DFT results

Compound & Symmetry & Method & Remark & Result \\
\hline
SrSbO2Cl & P21/m & DFT (r2SCAN) & - & volume of the unit cell (Z = 2) 213.9 Å³; volume per atom 21.39 Å³ \\
intermetallic BaRhZn$_{2}$ & R$\bar{3}$m, No. 166 & r²SCAN+SOC & - & volume of the unit cell (hexagonal axes, 12 atoms) 281.6 Å³ \\
KLiHgTe$_{2}$ (potassium lithium mercury telluride) & I$\bar{4}$m2, No. 119 & DFT (r2SCAN) & - & unit-cell volume 313.2 Å³; number of atoms in the cell 10 \\
Co$_{7}$Si (cobalt silicide) & Fm$\bar{3}$m, No. 225 & DFT (r2SCAN) & - & unit cell volume 346.2 Å³; number of formula units Z 4 \\
IrPdO$_{2}$ (iridium palladium oxide) & R$\bar{3}$m, No. 166 & DFT (r2SCAN) & doubtful: two programs disagree under PBEsol & volume of the conventional unit cell (hexagonal axes, 12 atoms) 151.1 Å³ \\
La$_{2}$YSbP & Pmc2$_{1}$, No. 26 & DFT (r2SCAN) & - & conventional cell volume 288.1 Å³; number of atoms in the cell 10 \\
Sr4Ti3TaO12 & Im-3m & r²SCAN+U & - & cell volume (Z = 2) 492.0 Å³ \\
Au6TeO6 & R-3 & MACE-MPA-0 (machine-learned potential) & - & volume of the unit cell (hexagonal axes, 39 atoms) 629.3 Å³; volume per atom 16.14 Å³ \\
intermetallic Ni$_{7}$Hg & Fm$\bar{3}$m, No. 225 & OFR2 & - & unit cell volume (Z = 4) 370.6 Å³ \\
ScNbP$_{2}$ (scandium niobium phosphide) & P4/mmm, No. 123 & DFT-PBEsol & - & unit-cell volume 66.50 Å³; number of formula units Z 1 \\
TiMoN$_{2}$ (titanium molybdenum nitride) & R$\bar{3}$m, No. 166 & DFT-PBE & - & unit-cell volume (hexagonal axes, 12 atoms) 118.1 Å³ \\
Zr6TiTe2 & P-62m & SCAN & - & cell volume V (9 atoms) 196.9 Å³ \\